{"formula": "tetragonal HfSi2N3", "sg": "I4/mmm", "xc": "DFT (PBEsol)", "unit cell volume [Å³]": 124.3, "number of formula units Z": 2}
{"formula": "monoclinic PdTe5", "sg": "P2/m", "xc": "HISS", "conventional cell volume (6 atoms) [Å³]": 175.0}
{"formula": "monoclinic Al5Rh2Ti", "sg": "Cm", "xc": "r2SCAN meta-GGA", "unit-cell volume [Å³]": 237.0, "number of atoms in the cell": 16}
{"formula": "orthorhombic Mo6W3VNb2", "sg": "Immm", "xc": "r2SCAN meta-GGA", "conventional cell volume [Å³]": 379.9, "number of atoms in the cell": 24}
{"formula": "SrHfF6", "sg": "Cmme", "xc": "DFT (PBE)", "conventional cell volume [Å³]": 453.8, "number of atoms in the cell": 32}
{"formula": "Ba3Co2O6(O2)", "sg": "P2/m", "xc": "r²SCAN+U", "unit cell volume (Z = 1) [Å³]": 187.7, "volume per atom [Å³]": 14.44}
{"formula": "rhombohedral ZnK4As2", "sg": "R-3m", "xc": "DFT (PBEsol)", "unit cell volume (hexagonal axes, Z = 3) [Å³]": 748.4, "volume per atom [Å³]": 35.64}
{"formula": "tetragonal ordered In0.5Ga0.5N", "sg": "P-4m2", "xc": "r2SCAN meta-GGA", "volume of the conventional unit cell [Å³]": 53.68, "number of atoms in the cell": 4}
{"formula": "monoclinic Ag2As2S3Te3", "sg": "Cm", "xc": "DFT (PBEsol)", "unit cell volume [Å³]": 493.1, "number of atoms in the cell": 20}
{"formula": "monoclinic CuLiRbP", "sg": "P21/m", "xc": "r2SCAN meta-GGA", "unit cell volume [Å³]": 191.8, "number of atoms in the cell": 8, "volume per atom [Å³]": 23.98}
{"formula": "YMn3Al3GaO12", "sg": "R-3", "xc": "r2SCAN meta-GGA", "remark": "not the ground state", "volume of the unit cell (hexagonal axes, 60 atoms) [Å³]": 563.3}
{"formula": "monoclinic In5N2P3", "sg": "Cm", "xc": "SevenNet-l3i5 (machine-learned potential)", "volume of the unit cell [Å³]": 425.1, "number of atoms in the cell": 20}
{"formula": "orthorhombic Al3PtY4", "sg": "Pmm2", "xc": "r2SCAN meta-GGA", "volume of the conventional unit cell [Å³]": 193.2, "number of atoms in the cell": 8}
{"formula": "orthorhombic Al2GaCo", "sg": "Cmcm", "xc": "DFT-LDA", "unit cell volume [Å³]": 216.2, "number of atoms in the cell": 16}
{"formula": "monoclinic NbAlO4", "xc": "DFT (PBEsol)", "unit cell volume (Z = 4) [Å³]": 281.9, "volume per atom [Å³]": 11.75}
{"formula": "tetragonal YLiSbAs", "sg": "P4/nmm", "xc": "r2SCAN meta-GGA", "volume of the conventional unit cell (Z = 2) [Å³]": 175.4}
{"formula": "tetragonal Ga2CoNb", "sg": "P4/mmm", "xc": "r2SCAN meta-GGA", "volume of the unit cell [Å³]": 55.84, "number of atoms in the cell": 4}
{"formula": "AgIn3P2Se2", "sg": "P-4m2", "xc": "DFT (PBEsol)", "unit cell volume (Z = 1) [Å³]": 210.8, "volume per atom [Å³]": 26.35}
{"formula": "monoclinic Cd6S5Se", "sg": "Cm", "xc": "PET-OMat-S (machine-learned potential)", "unit-cell volume (24 atoms) [Å³]": 642.4}
{"formula": "orthorhombic NiCoNb", "sg": "Cmcm", "xc": "HISS", "unit-cell volume [Å³]": 150.1, "number of atoms in the cell": 12, "volume per atom [Å³]": 12.51}
{"formula": "orthorhombic Sn2RuMg8", "sg": "Immm", "xc": "r2SCAN meta-GGA", "unit cell volume (22 atoms) [Å³]": 467.5}
{"formula": "monoclinic Al2B3As2P3", "sg": "Cm", "xc": "DFT (PBEsol)", "unit-cell volume [Å³]": 310.9, "number of atoms in the cell": 20}
{"formula": "cubic GaTlCs2Cl6", "sg": "Fm-3m", "xc": "SCAN", "volume of the conventional unit cell [Å³]": 1245, "number of formula units Z": 4}
{"formula": "SrMg6Al2", "sg": "P4/mmm", "xc": "AM05", "volume of the unit cell (Z = 1) [Å³]": 216.6}
{"formula": "orthorhombic SnBa", "sg": "Cmcm", "xc": "r2SCAN meta-GGA", "volume of the unit cell (8 atoms) [Å³]": 319.2}
{"formula": "trigonal SnMg3Pb2S6", "sg": "P3m1", "xc": "DFT (PBEsol)", "volume of the conventional unit cell (12 atoms) [Å³]": 254.2}
{"formula": "orthorhombic Cd2ZnMn6V3", "sg": "Cmmm", "xc": "SevenNet-0 (machine-learned potential)", "remark": "doubtful: it relaxed to a cell whose proportions differ from the given one's by over 8%", "unit cell volume [Å³]": 334.7, "number of atoms in the cell": 24, "volume per atom [Å³]": 13.95}
{"formula": "NaTl-type GaLi", "xc": "PW91", "conventional cell volume [Å³]": 246.0, "number of formula units Z": 8, "volume per atom [Å³]": 15.37}
{"formula": "tetragonal MgLi2SiS4", "sg": "I-4", "xc": "r2SCAN meta-GGA", "unit cell volume (16 atoms) [Å³]": 323.1}
{"formula": "tetragonal CrWV6", "sg": "P4/mmm", "xc": "r2SCAN meta-GGA", "unit-cell volume (Z = 1) [Å³]": 106.7}
{"formula": "monoclinic ThAu2Tl2Te4", "sg": "C2/m", "xc": "r²SCAN+rVV10", "unit-cell volume (18 atoms) [Å³]": 555.7}
{"formula": "orthorhombic ZrMgF6", "sg": "Cmcm", "xc": "r2SCAN meta-GGA", "cell volume (32 atoms) [Å³]": 553.6, "volume per atom [Å³]": 17.30}